Calculated properties

monoclinic ordered VSe0.75S1.25 in Cm, No. 8 / PBEsol+DMFT / electronic heat capacity coefficient γ: 9.714 mJ/(mol K²)
tetragonal AlTi2HfN in P4/mmm, No. 123 / r2SCAN / energy above hull: 77 meV/atom / cohesive energy: 5.82 eV/atom / states at Fermi level: 0.53 per eV per atom / unenhanced Sommerfeld coefficient: 6.30 mJ/(mol K²) / density: 7.01 g/cm³ / formation energy with spin-orbit coupling: -0.998 eV/atom
rhombohedral PtNiO3 in R-3, No. 148 / r²SCAN+U / isochoric heat capacity (50 K): 10.5 J/(mol K) / isochoric heat capacity (100 K): 33.0 J/(mol K) / isochoric heat capacity (200 K): 70.0 J/(mol K) / isochoric heat capacity (298 K): 92.0 J/(mol K) / isochoric heat capacity (600 K): 114.5 J/(mol K) / isochoric heat capacity (1000 K): 121.0 J/(mol K)
monoclinic Ga4Zn3Mg4 in P2/m, No. 10 / r2SCAN / energy above hull: 69 meV/atom / cohesive energy: 2.15 eV/atom / states at Fermi level: 0.27 per eV per atom / unenhanced Sommerfeld coefficient: 7.2 mJ/(mol K²) / density: 4.86 g/cm³